According to r²SCAN, Al3 Au1 Pd2 in P4/mmm has a volume of the conventional unit cell of 88.69 Å³ and a number of formula units Z of 1.

According to r²SCAN+rVV10, Rb3Sb7 in R-3 has a unit cell volume (hexagonal axes, Z = 6) of 2732 Å³ and a volume per atom of 45.54 Å³.